Computed values

Compound & Symmetry & Case & Theory & Remark & Result & lab value \\
\hline
tetragonal YIn$_{2}$Bi & P4/mmm, tetragonal & - & r²SCAN+rVV10 & - & ε″ (interband, 0.5 eV) 95; ε″ (interband, 0.75 eV) 52; ε″ (interband, 1 eV) 39; ε″ (interband, 1.25 eV) 30; ε″ (interband, 1.5 eV) 29; ε″ (interband, 2 eV) 21 & - \\
cubic BaMg & Fd$\bar{3}$m, cubic & - & DFT (PBEsol) & doubtful & average Fermi velocity 3.552 10⁵ m/s & - \\
orthorhombic TiW & Pmmn, orthorhombic & - & DFT (r2SCAN) & - & calculated band-gap energy 0.0 eV & - \\
orthorhombic Ti$_{4}$N & Cmmm, orthorhombic & - & DFT (r2SCAN) & elastically unstable & elastic stiffness constant C$_{44}$ 74.6 GPa; elastic stiffness constant C$_{55}$ 118 GPa; elastic stiffness constant C$_{66}$ -31.6 GPa & - \\
tetragonal CeCoGe$_{3}$ & I4mm, tetragonal & - & DFT (r2SCAN) & - & density of states at the Fermi energy 0.43 per eV per atom & - \\
tetragonal TiNi$_{15}$Sn$_{4}$ & P4/mmm, tetragonal & - & DFT (r2SCAN) & - & width of the hyperbolic region 0.00 eV; interband ε$_{2}$ averaged over 800–2500 nm 64 & - \\
wolframite-type InNbO$_{4}$(010) on cubic MgTe$_{2}$(100) & - & - & r²SCAN+rVV10 & - & ideal work of separation (W$_{sep}$) 0.970 J m⁻²; minimum interfacial distance 2.00 Å; dipole potential step across the interface -0.435 eV & - \\
YbFe4Sb12 & Im-3 & - & DFT (r2SCAN) & - & elastic shear modulus 54.5 GPa; E-modulus 131 GPa; lateral contraction ratio ν 0.20; density ρ 7.96 g/cc; incompressibility K 74.2 GPa; universal elastic anisotropy (A$_{U}$) 0.35 & - \\
hexagonal MgZr$_{2}$C & P6$_{3}$/mmc, hexagonal & - & DFT (r2SCAN) & - & ω$_{p}$ 3.62 eV; root-mean-square Fermi velocity 3.66 ×10⁵ m/s; ρλ 15.9 ×10⁻¹⁶ Ω m²; smallest principal plasma frequency 2.48 eV; largest principal value of ω$_{p}$ 4.07 eV; figure of merit ρλ along the optimal transport axis 13.1 ×10⁻¹⁶ Ω m² & - \\
monoclinic ThC$_{2}$ & - & - & r²SCAN0 & - & enthalpy of formation -0.4 eV/atom & formation enthalpy -117.2 kJ/mol (monoclinic, 298 K) \\
tetragonal Rh$_{5}$AuAl$_{4}$ & P4/mmm, tetragonal & - & DFT (r2SCAN) & - & enthalpy of formation -0.9 eV/atom & - \\
triclinic C$_{32}$H$_{30}$S$_{2}$ & P$\bar{1}$, triclinic & - & r²SCAN+rVV10 shifted to the HSE06 gap & - & static index of refraction (electronic only) 1.89; electronic contribution to the dielectric constant 3.58; n at 589 nm 2.04; long-wavelength birefringence 0.411; double refraction for 589 nm light 0.648; E$_{onset}$ (direct absorption, α = 1/μm) 2.84 eV & - \\
monoclinic Ca$_{2}$Mg$_{4}$Zn$_{3}$ & C2/m, monoclinic & - & DFT (r2SCAN) & - & incompressibility 38 GPa & - \\
monoclinic PbSeCl & C2/m, monoclinic & - & hybrid DFT (HSE06) & - & calculated band-gap energy 1.7 eV & - \\
Pd5PtGa2 & Pbam & - & DFT (r2SCAN) & - & density of states at the Fermi level with spin-orbit coupling 0.79 per eV per atom & - \\
triclinic C$_{10}$H$_{18}$Cu$_{3}$N$_{4}$O$_{16}$P$_{4}$ & P$\bar{1}$, triclinic & - & r²SCAN+rVV10 & - & elastic stiffness constant C$_{45}$ -2.7 GPa; elastic stiffness constant C$_{46}$ 2.2 GPa; elastic stiffness constant C$_{56}$ 3.6 GPa & - \\
monoclinic Ce$_{3}$TcI$_{3}$ & P2$_{1}$/m, monoclinic & - & r²SCAN+rVV10 & - & volume magnetization μ$_{0M}$ 0.16 T; spin polarization at E$_{F}$ 47 % & - \\
trigonal ScGaTeO$_{6}$ & P$\bar{3}$1c, trigonal & at T = 300 K & DFT (r2SCAN) & - & frequency at which the normalised accumulated lattice thermal conductivity for 100 nm crystallites reaches 50% 105 cm⁻¹; frequency at which the normalised accumulated lattice thermal conductivity for 100 nm crystallites reaches 90% 272 cm⁻¹ & - \\
rhombohedral RbCo$_{2}$MnBr$_{8}$ & R$\bar{3}$, rhombohedral & - & hybrid DFT (HSE06) & - & calculated E$_{g}$ (one spin channel) 4.54 eV & - \\
MnFeCo2Ga4 & C2/m & - & DFT (r2SCAN) & - & closest Co–Ga contact distance 2.57 Å; closest Fe–Ga contact distance 2.59 Å; closest Mn–Ga contact distance 2.60 Å & - \\
TiNb & P21/m & - & DFT (r2SCAN) & - & closest Ti–Nb contact distance 2.78 Å; smallest niobium–niobium separation d$_{min}$ 2.80 Å & - \\
Tb/BeTe(110) Schottky contact & - & - & DFT (r2SCAN) & - & interfacial energy -1.30 J m⁻² & - \\
CaI2 on ZrSe2 & - & - & HSE06 with r²SCAN's spin-orbit shift & - & calculated bandgap of ZrSe$_{2}$ 1.08 eV; calculated bandgap of CaI$_{2}$ 4.65 eV & - \\
orthorhombic La$_{3}$Ag$_{4}$Sn$_{2}$Ge$_{2}$ & Immm, orthorhombic & - & DFT (r2SCAN) & - & volume-specific absorption cross-section σ$_{abs}$/V of a small sphere in H₂O (400–700 nm) 13 μm²/μm³; volume-specific absorption cross-section σ$_{abs}$/V of a small sphere in H₂O (700–1350 nm) 4.7 μm²/μm³ & - \\
LiBaBiS3 & P21/m & - & r²SCAN shifted to the HSE06 gap + spin-orbit coupling & - & refractive index for 589 nm light polarised at an angle of 28° to the a-axis 3.02; n(589 nm) at 43° from c 3.22; refractive index along the b axis at 589 nm 3.32 & - \\
Sr2Cu2SbAs & P-6m2 & - & DFT (r2SCAN) & - & ε″ (interband, 3 eV) 11; ε″ (interband, 5 eV) 5.2 & - \\
orthorhombic BiCu$_{2}$O$_{2}$(AsO$_{4}$) & Pnma, orthorhombic & at T = 600 K & DFT (r2SCAN) & - & lattice thermal conductivity along the a axis within a single 100 nm grain 1.1 W/(m K); intragrain lattice thermal conductivity along b for a grain size of 100 nm 2.5 W/(m K); c-axis κ$_{ph}$ within one 100 nm crystallite 0.99 W/(m K) & - \\
Ag8Al2Sn & C2/m & - & DFT (r2SCAN) & - & mean Bader atomic volume of silver 18.5 Å^3; mean Bader atomic volume of aluminum 11.6 Å^3; mean Bader atomic volume of tin 20.3 Å^3 & - \\
Al6Se5S & P3m1 & - & HSE06+D3 & - & calculated E$_{g}$^dir 3.172 eV; reciprocal of the direction-averaged inverse hole effective mass 0.583 m₀ & - \\
tetragonal LiNa$_{2}$VSe$_{4}$ & I$\bar{4}$2m, tetragonal & - & hybrid DFT (HSE06) & - & electron effective mass 1.26 m₀ & - \\
Cs2NaCmI6 & Fm-3m & - & r²SCAN+rVV10 & - & atomic volume 45 Å³/atom & - \\
cubic ZrFeRhAl & F$\bar{4}$3m, cubic & - & DFT (r2SCAN) & without LO-TO splitting & maximum zone-center phonon frequency (no LO-TO splitting) 291 cm⁻¹ & - \\